Calculated properties

Calculations on a-HfO2 with an Y3Ru metal gate with r²SCAN (remark: a learned potential made the glass; this method failed a lab check: effective work function on HfO₂) yield an effective gate work function φ_m,eff of 3.26 eV.